Simulation summary

formula & space group & functional & uMLIP-predicted melting point [K] & heat of fusion by a universal potential [kJ/mol] & solid-to-liquid volume change predicted by a foundation-model potential [%] \\
\hline
Li7Hg2 & P-3m1 & PET-MAD, by thermodynamic integration & 528 & 46.8 & 6.8 \\